| Compound | Space group | Method | Result |
|---|---|---|---|
| Li3PSe3S | Cm | PET-MAD-S 1.6 (machine-learned potential) | unit cell volume (16 atoms) 352.5 Å³ |
| ZnMg5Se4Te2 | P3m1 | PET-OMat-S (machine-learned potential) | cell volume V 344.9 Å³; number of atoms in the cell 12 |
| spinel NiRh2S4 | - | DFT-PBE | volume of the unit cell (56 atoms) 919.5 Å³ |
| ordered Rb0.75Na0.25 | Fm-3m | PET-OMat-S (machine-learned potential) | unit cell volume 1194 Å³; number of atoms in the cell 16 |
| Rb2YScSe4 | P2/m | DFT-PBEsol | volume of the unit cell 225.0 Å³; number of atoms in the cell 8; volume per atom 28.12 Å³ |
| Li3ClF6 | Cmmm | DFT-HSE06 | cell volume 243.6 Å³; number of atoms in the cell 20 |
| Sr2Pt3O8 | R-3m | DFT-r2SCAN | conventional cell volume (hexagonal axes, Z = 3) 558.1 Å³ |
| SrZnOsO5 | C2/c | DFT-r2SCAN | unit cell volume (Z = 4) 424.0 Å³; volume per atom 13.25 Å³ |